Al2Pd5Pr (space group I4/mmm) | r2SCAN meta-GGA | bulk modulus B: 137 GPa
Pd2CaP2 (space group I4/mmm) | DFT (PBEsol) | bulk modulus B: 128 GPa
GaNi2Si3 (space group P-4m2) | r2SCAN meta-GGA | bulk modulus B: 163 GPa
V7O3 (space group C2/m) | r2SCAN meta-GGA | bulk modulus B: 177 GPa
K (space group Fm-3m) | r2SCAN meta-GGA | bulk modulus B: 3 GPa [lab value: K (bcc, Im-3m): bulk modulus 3.1 GPa (298 K)]
galena (PbS) (space group Fm-3m) | DFT (PBEsol) | bulk modulus B: 60 GPa [lab value: bulk modulus 52.8 GPa]
GdPdBi (space group F-43m) | r2SCAN meta-GGA | bulk modulus B: 84 GPa
Zn2STe (space group P3m1) | DFT (PBEsol) | bulk modulus B: 60 GPa